Calculations on NbCa$_2$K$_3$O$_6$ in C2/m with r²SCAN shifted to the HSE06 gap yield a photon energy at which the direct absorption coefficient reaches 1 μm⁻¹ of 5.52 eV, a calculated optical absorption onset relative to E$_g$ of 0.29 eV, a photon energy at which the direct absorption coefficient reaches 10 μm⁻¹ of 5.60 eV, an α$_{direct}$ at λ = 589 nm of 0.00 per μm and an ideal solar cell efficiency for a 0.5 μm thick absorber with direct absorption only of 0.0 %. Calculations on Ba5Ta4O15 in P-3m1 with r²SCAN shifted to the HSE06 gap yield a photon energy at which the direct absorption coefficient reaches 1 μm⁻¹ of 4.98 eV, a calculated optical absorption onset relative to E$_g$ of 0.43 eV, a photon energy at which the direct absorption coefficient reaches 10 μm⁻¹ of 5.34 eV, an α$_{direct}$ at λ = 589 nm of 0.00 per μm and an ideal solar cell efficiency for a 0.5 μm thick absorber with direct absorption only of 0.0 %.